Computed values

According to r2SCAN+rVV10, rhombohedral P4O9 (R-3c) has a volume of 12.3 Å³ per atom. At the r2SCAN+rVV10 shifted to the HSE06 gap level, monoclinic PtSnS4 (P2/m) shows a RI (long-wavelength limit) of 3.06, a clamped-ion dielectric permittivity ε(∞) of 9.39, a refractive index at 589 nm of 3.61, a Δn(λ → ∞) of 0.337, a Δn(589 nm) of 0.436 and an E_onset (direct absorption, α = 1/μm) of 2.21 eV. According to HSE06, BaIr2In9 (P6/mmm) (remark: doubtful: it includes the strain energy of another functional's geometry) has a ΔEf of -0.41 eV per atom. According to HSE06, Ni2Si(P2O7)2 (C2/c) has a calculated band-gap energy of 5.75 eV. At the r2SCAN level, tetragonal Pd2AuGa (P4/mmm) (remark: metallic, and in good metals electrons carry most of the heat) shows a Pugh's ductility index (B/G) of 2.78, a vl of 4.37 km/s, a vt of 2.15 km/s, an average speed of sound of 2.42 km/s, a TD of 290 K and a κL,min of 0.78 W/m-K. At the r2SCAN+rVV10 level, a neutral S vacancy in CsAgNpS3 (Cmcm) (site 4c at 0 0.95 0.25, S-rich) shows an E_f of 2.90 eV. At the r2SCAN with HSE06 band edges level, interstitial H in ZnSc2O4 (Fd-3m) (in the growth that favours it most) shows a formation energy at the VBM for charge state +1 of -1.63 eV and a formation energy at the VBM for charge state -1 of 6.42 eV. According to r2SCAN+U, tetragonal CaCrF4 (I4/mcm) (remark: without LO-TO splitting) has a highest-frequency Γ mode without LO–TO splitting of 486 cm^-1. At the HSE06 level, triclinic BaTi12Se16 (P-1) shows a maximum absolute site-projected moment within Ti spheres of 1.04 μB. According to HSE06, hafnium substituting for scandium (Hf_Sc) (site 3 of 3) in trigonal Sc5AlN6 (P-3m1) (1 in 20) (remark: doubtful: it includes the strain energy of another functional's geometry) has a substitutional energy of -0.39 eV. At the r2SCAN level, orthorhombic MnPd3Cu2 (Cmmm) shows a volume of 13.7 Å³ per atom. According to r2SCAN, Sc2AgAu2Zn3 (P-4m2) has a Sc 3d partial density of states at the Fermi level per eV per Sc atom of 1.20, an Ag 4d partial density of states at the Fermi level per eV per Ag atom of 0.070, an Au 5d partial density of states at the Fermi level per eV per Au atom of 0.086 and a Zn 3d partial density of states at the Fermi level per eV per Zn atom of 0.010. At the r2SCAN level, Cr2Rh9Pt (P-1) shows a mean Cr Bader volume of 9.8 Å³, a mean Rh Bader volume of 14.4 Å³ and a mean Pt Bader volume of 16.4 Å³. At the r2SCAN level, tetragonal Ti2PdPt9 (P4/mmm) shows a ΔEf of -0.67 eV per atom. According to r2SCAN+rVV10, monoclinic C9H12BNO4 (P21) has a CBM effective mass of 4.50 mₑ. According to r2SCAN, for the best-conducting or the mean polarisation, Li16Cu5Al11 (F-43m) (remark: above a zero of ε1 at 2.05 eV that is too damped to count) has an energy of the lowest-lying plasmon mode for the most conducting or the mean polarization of 13.48 eV. At the r2SCAN+rVV10 level, the CaO(110)/Cu(111) interface (remark: this method failed a lab check: a work of adhesion's change between two substrates) shows a work of separation of 1.35 J m⁻², an adhesion work (no more than twice the surface energy of the metal) of 1.35 J m⁻² and a contact angle (CA) of 106 deg. According to r2SCAN+SOC, a (100)-oriented monoclinic Hf2Zr2Nb3N7 surface (C2/m) (9.9 Å film) has a vacuum work function of 3.08 eV. At the r2SCAN level, the (10-10) facet of hexagonal La3WO6(BO3) (P63) (2 O termination above O) shows a surface energy σ of 1.04 J m⁻². According to MS1, trigonal Cu2ThSb2 (P-3m1) (remark: doubtful: the cell isn't fully relaxed) has a ΔEf of -0.42 eV per atom. At the r2SCAN level, enargite-type Cu3PS4 (remark: without LO-TO splitting) shows a highest-frequency Γ mode without LO–TO splitting of 499 cm^-1. As measured, it has a highest zone-centre phonon of 539 cm⁻¹ (298 K, A' mode, IR and Raman). According to r2SCAN, Ru-99 Mossbauer data on cubic Ru2MnAl (Fm-3m) has a δ(Ru) relative to metallic Ru of -0.24 mm/s, a quadrupole coupling eQV_zz at the Ru site of -0.01 mm/s, a principal EFG component Vzz at the Ru site of -0.14 ×10²¹ V/m² and an electric field gradient asymmetry η at the ruthenium nucleus of 0.00. At the HISS level, tetragonal Zn3Al (I4/mmm) shows a lowest ω_opt(Γ) (< 0 if imaginary) of 107.2 cm^-1. According to r2SCAN+U, trigonal AgCoInF6 (P-31c) has a CBM effective mass of 0.52 mₑ. At the r2SCAN level, Ba2Cu2GaF12 (P-1) shows a Ga 4p orbital occupancy per atom of 0.5, a normalized first moment of the occupied Ga 4p projected density of states about the VBM of -5.18 eV, a F 2p orbital occupancy per atom of 5.7 and a normalized first moment of the occupied F 2p projected density of states about the VBM of -3.61 eV. According to r2SCAN, B27-TiB (at 300 K) has a percentage ratio of third-order to harmonic forces under classical thermal sampling of 12, a four-phonon scattering as a percentage of all scattering of heat-carrying phonons of 1 and a coherences' conductivity κC as a percentage of total lattice thermal conductivity of 0.00. According to r2SCAN, orthorhombic MgB2C2 (Cmce) (at 300 K) has a lattice thermal conductivity κL of 26 W/m-K, a monoisotopic lattice thermal conductivity of 29 W/m-K, a lattice thermal conductivity of a polycrystal with 100 nm grains of 18 W/m-K, a phonon thermal diffusivity of 12 mm²/s, a CV per unit volume of 2.19 MJ/(m³ K) and a heat-capacity-weighted anharmonic linewidth (% of frequency) of 0.74. At the HSE06 level, the nitrogen-aluminum pair (N_B–Al_B) in h-BN shows a binding energy Eb for (Al_B–N_B) (q = +1) formed from Al_B (q = 0) + N_B (q = +1) (positive = bound) of 0.53 eV and a binding energy Eb for (Al_B–N_B) (q = 0) formed from Al_B (q = 0) + N_B (q = 0) (positive = bound) of 0.26 eV. At the r2SCAN level, monoclinic La2ScInO6 (P21/c) (at 600 K) shows a wavenumber below which vibrational modes carry 50% of the heat current of 50 cm^-1 and a wavenumber below which vibrational modes carry 90% of the heat current of 160 cm^-1. According to r2SCAN, orthorhombic SrYKSe3 (Cmcm) (remark: doubtful: the cell's symmetry or starting geometry may have kept it from a lower structure) has a ΔEf of -1.85 eV per atom. According to r2SCAN+rVV10, triclinic C10H12INO6S (P1) has an average C Bader charge of 0.19 e, an average H Bader charge of 0.12 e, an average O Bader charge of -1.23 e, an average N Bader charge of -1.43 e, an average S Bader charge of 3.23 e and an average I Bader charge of 2.30 e. At the HSE06 level, a (110)-oriented tetragonal Ta2Co2AlSb surface (I-42d) (Ta2Co2AlSb termination above Ta2Co2AlSb, from the bulk band edges) shows a surface ionisation energy of 4.91 eV.